Compound; Symmetry; Case; Functional; Remark; Result
Mn2FeSn3; Cmmm; -; r2SCAN meta-GGA; doubtful; bulk modulus B_0 53 GPa
HfZr2Ni2Pd2As4; Pm; -; r2SCAN meta-GGA; -; "11 component of the elastic stiffness tensor in Voigt notation 195 GPa; 12 component of the elastic stiffness tensor in Voigt notation 99.1 GPa; 13 component of the elastic stiffness tensor in Voigt notation 92.8 GPa; 22 component of the elastic stiffness tensor in Voigt notation 218 GPa; 23 component of the elastic stiffness tensor in Voigt notation 110 GPa; 33 component of the elastic stiffness tensor in Voigt notation 241 GPa"
rhombohedral Bi2Se3(0001) contacted by AlB2-type YbSi2(11-20); -; -; r2SCAN+rVV10 with HSE06 band edges; this method failed a lab check: a barrier's change between two metals on one substrate; barrier height Φ_Bp 1.22 eV
Co4RhS8; C2/m; -; r2SCAN meta-GGA; -; "EFG tensor eigenvalue V_zz for Rh -3.19 ×10²¹ V/m²; electric field gradient asymmetry η at the rhodium nucleus 0.59"
Ta2VO6; P-31m; -; PBEsol+DMFT; -; "largest long-lived d-shell local moment in the paramagnetic state 2.955 μB; maximum short-time (τ = 0) d-shell moment 3.030 μB"
chromium selenide bromide (CrSeBr); Pmmn; -; r2SCAN+rVV10; -; "distance to the convex hull 9 meV/atom; cohesive energy per atom 3.59 eV per atom; mass per unit volume 4.94 g/cm3"
Sc3Hf2ZrP6; C2/m; -; DFT-LDA; -; calculated energy gap 0.00 eV
LaPtZn4; Pmma; -; r2SCAN meta-GGA; -; enthalpy of formation -0.50 eV per atom
MgNi4Si2; I4/mcm; -; r2SCAN meta-GGA; -; "real part ε_1 of the complex permittivity for 633 nm light -5.9; imaginary part of the dielectric function at 633 nm 14"
PaHfMoO6; P-31c; -; r2SCAN+U; -; E(VB) − E(VB−1) in the spin channel of the valence-band maximum 0.12 eV
Ca2LaRh; Pnma; -; r2SCAN meta-GGA; -; "L* (CIELAB colour) 78; color coordinate a* 2; b* 4; chroma in the CIE L*a*b* colour space 5"
Lu2Cu2O2SeS; P4mm; -; r2SCAN meta-GGA; -; "density of states effective mass for electrons 0.29 m_e; effective DOS N_c (T = 300 K) 4e+18 cm^-3; energy difference between the first and second conduction bands 0.69 eV; effective mass of holes 0.96 m_e; density-of-states mass m_d* for holes 3.2 m_e; N_V (300 K) 1.4e+20 cm^-3"
Rb2WBr4Cl2; C2/m; -; r2SCAN+U+rVV10; -; max. atomic-sphere spin moment m_s 1.25 μB
potassium tetrafluoroargentate(II) (K2AgF4); P2_1/c; (10-2) surface, terminated by K over F and F; r2SCAN meta-GGA; -; "E_SS − E_V (filled surface states) 0.11 eV; direction-averaged surface stress (tensile positive) 0.2 N/m"
Ca3Fe2Ge7; Cmmm; -; r2SCAN meta-GGA; -; "Fe 3d orbital occupancy per atom 6.9; mean energy of the filled iron 3d states measured from the Fermi level -2.47 eV; Ge 4s orbital occupancy per atom 1.6; mean energy of the filled germanium 4s states measured from the Fermi level -8.50 eV; Ge 4p orbital occupancy per atom 3.0; mean energy of the filled germanium 4p states measured from the Fermi level -2.94 eV"
LaCo5Zn7; Imm2; -; r2SCAN meta-GGA; -; "average La Bader charge 1.45 e; average Co Bader charge -0.24 e; average Zn Bader charge -0.03 e"
LaV3O9; P2_1/m; chromium atom occupying a vanadium lattice site, 4f position, fractional coordinates 0.44, 0.57, 0.3; r2SCAN with HSE06 band edges; -; "number of unpaired electrons in the +1 charge state 0.00; number of unpaired electrons in the 0 charge state 1; number of unpaired electrons in the -1 charge state 2"
BaPr2ZnO5; I4/mcm; -; r2SCAN meta-GGA; -; "average Bader volume per Ba atom 22.9 Å3; average Bader volume per Pr atom 16.4 Å3; average Bader volume per Zn atom 10.6 Å3; average Bader volume per O atom 13.8 Å3"
Y3Ag4Si4; Immm; -; r2SCAN meta-GGA; -; "imaginary dielectric function ε_2 (interband only) at 3 eV 17; imaginary dielectric function ε_2 (interband only) at 5 eV 8.0"
Cr6AlSn; R-3; -; r2SCAN meta-GGA; -; atomic volume 15.7 Å3/atom
La3Rh2In3Ge; P-62m; -; r2SCAN meta-GGA; -; "imaginary dielectric function ε_2 (interband only) at 0.5 eV 51; imaginary dielectric function ε_2 (interband only) at 0.75 eV 37; imaginary dielectric function ε_2 (interband only) at 1 eV 32; imaginary dielectric function ε_2 (interband only) at 1.25 eV 29; imaginary dielectric function ε_2 (interband only) at 1.5 eV 25; imaginary dielectric function ε_2 (interband only) at 2 eV 27"
RuAsP; P2/m; -; r2SCAN meta-GGA; -; "closest P–P contact distance 2.34 Å; closest As–As contact distance 2.40 Å; closest Ru–P contact distance 2.40 Å"
Ge6S3Se2Te; Cm; -1.2% biaxial strain in the (001) plane; DFT (PBEsol); -; "strain energy E_s 2.562 meV/atom; mean in-plane stress (negative in compression) -1.467 GPa"
barium pyrosulfate (BaS2O7); P-1; barium vacancy, Wyck. 1h, x/a = 0.5, y/b = 0.5, z/c = 0.5; r2SCAN with HSE06 band edges; "further charges may be stable; From another starting structure this defect rearranged the whole cell, so a lower form exists, its energies are upper limits, and its levels may be wrong"; "ZPL energy for electron capture by the -1 charge state 3.85 eV; lattice relaxation energy for electron capture by the -1 charge state 1.68 eV; mean phonon energy E_ph for capture of an electron by the -1 charge state 91 meV; classical NMP barrier (e⁻ capture, initial charge state -1) 0.70 eV; emission maximum assuming radiative electron capture by a center of charge -1 2.17 eV; emission FWHM at 300 K for electron capture in charge state -1 0.95 eV"